DFT results

- AgAl3In4 in P4/mmm: PET-MAD-S 1.6 (machine-learned potential) volume of the conventional unit cell (Z = 1) 164.6 Å³, volume per atom 20.58 Å³